## Ca2 I6 Th1 in P3m1, #156
r²SCAN+rVV10 results
unit-cell volume (9 atoms): 347.2 Å³
volume per atom: 38.58 Å³

## Pt2 Si1 in P-62m, #189
DFT-PBEsol results
cell volume V: 129.3 Å³
number of atoms in the cell: 9

## B1 K1 O4 Si1 in I-4, #82
DFT-r2SCAN results
cell volume: 171.9 Å³
number of atoms in the cell: 14

## S2 Se1 Te1 W2 in Cm, #8
rVV10 results
volume of the unit cell: 512.1 Å³
number of formula units Z: 4

## Bi1 F8 Mn1 in C2, #5
r²SCAN+U+rVV10 results
unit cell volume: 265.6 Å³
number of formula units Z: 2

## Fe1 O24 P6 V3 in R3, #146
r²SCAN+U results
conventional cell volume (hexagonal axes): 1288 Å³
number of formula units Z: 3
volume per atom: 12.63 Å³

## InBi in P42/mnm
DFT-r2SCAN results
volume of the unit cell: 326.3 Å³
number of formula units Z: 4

## Ge1 Ti1 in Cmcm, #63
DFT-r2SCAN results
cell volume (Z = 4): 127.8 Å³

## Hf1 Li4 Pu3 S8 in R-3m, #166
DFT-r2SCAN results
volume of the unit cell (hexagonal axes, 48 atoms): 987.4 Å³

## Al1 B8 Nb1 Ta2 in P6/mmm, #191
DFT-r2SCAN results
unit-cell volume (12 atoms): 108.4 Å³

## Br3 Li6 N1 in Fm-3m, #225
SevenNet-0 (machine-learned potential) results
cell volume: 746.6 Å³
number of formula units Z: 4

## Zr3In2Ga3 in P-6m2
DFT (LDA) results
unit cell volume (Z = 1): 156.2 Å³

## O4 Th1 V1 in P4/nmm, #129
r²SCAN+U results
unit-cell volume (Z = 2): 160.1 Å³
volume per atom: 13.34 Å³

## okayamalite (Ca2B2SiO7)
DFT-r2SCAN results
cell volume V: 243.8 Å³
number of formula units Z: 2
volume per atom: 10.16 Å³

## Au1 Ba1 in Pnma, #62
DFT-r2SCAN results
unit cell volume: 267.9 Å³
number of atoms in the cell: 8
volume per atom: 33.49 Å³

## Al1 Bi2 O6 Sc1 in P4/mmm, #123
DFT-PBEsol results
volume of the conventional unit cell: 118.4 Å³
number of formula units Z: 1

## O3 Sr1 Ti1 in P4mm, #99
revPBE results
volume of the unit cell: 62.50 Å³
number of formula units Z: 1
volume per atom: 12.50 Å³

## Cl1 H3 I1 N1 Sn1 in P-1, #2
rev-vdW-DF2 results
unit cell volume: 269.5 Å³
number of formula units Z: 2
volume per atom: 19.25 Å³

## Li6 Ni1 in R-3m, #166
DFT-PBEsol results
conventional cell volume (hexagonal axes): 328.9 Å³
number of formula units Z: 3

## C6 Hf5 Nb1 in C2/m, #12
DFT-r2SCAN results
volume of the conventional unit cell (Z = 2): 294.0 Å³
volume per atom: 12.25 Å³

## hcp Ru in P63/mmc
DFT-r2SCAN results
cell volume (2 atoms): 27.09 Å³

## Te1 Ti1 in P-6m2, #187
DFT-r2SCAN results
unit-cell volume (2 atoms): 42.49 Å³

## Nb1 O4 Sc1 in Cmmm, #65
MACE-MPA-0 (machine-learned potential) results
conventional cell volume: 147.6 Å³
number of atoms in the cell: 12

## scheelite-type CaMoO4 in I41/a
AM05 results
cell volume V (Z = 4): 311.3 Å³